{"formula": "Cs3RbMg2Pb2", "sg": "Pm", "xc": "r²SCAN", "electron effective mass [mₑ]": 0.16}
{"formula": "C18H15Cl6NO5", "sg": "P1", "xc": "r2SCAN+rVV10", "electron effective mass [mₑ]": 6.00}
{"formula": "MgZnO2", "sg": "P-6m2", "xc": "GGA-PBEsol", "electron effective mass [mₑ]": 0.24}
{"formula": "rock-salt CaO", "sg": "Fm-3m", "measured": "CaO (phase not stated): electron mass = 0.68 m_e (700 to 800 K, polaron, Hall mobility)", "xc": "r²SCAN", "electron effective mass [mₑ]": 0.57}
{"formula": "Mg2NiO3", "sg": "P-3m1", "xc": "r2SCAN+U", "electron effective mass [mₑ]": 2.40}
{"formula": "C14H9IN2", "sg": "P-1", "xc": "r2SCAN+rVV10", "electron effective mass [mₑ]": 5.60}
{"formula": "La2O2(CN2)", "sg": "P-3m1", "xc": "r²SCAN", "electron effective mass [mₑ]": 1.80}
{"formula": "(NO)(BrOF4)", "sg": "Pnma", "xc": "r2SCAN+rVV10", "electron effective mass [mₑ]": 9.70}
{"formula": "C18H12N2O6", "sg": "P-1", "xc": "r2SCAN+rVV10", "electron effective mass [mₑ]": 12.00}
{"formula": "Tl4SnSe4", "sg": "P2_1/c", "xc": "r2SCAN+rVV10", "electron effective mass [mₑ]": 0.72}
{"formula": "Pb2BrCl3", "sg": "P3m1", "xc": "r2SCAN+rVV10", "electron effective mass [mₑ]": 0.68}
{"formula": "BaAg2SnSe4", "sg": "I222", "xc": "r2SCAN+rVV10", "electron effective mass [mₑ]": 0.28}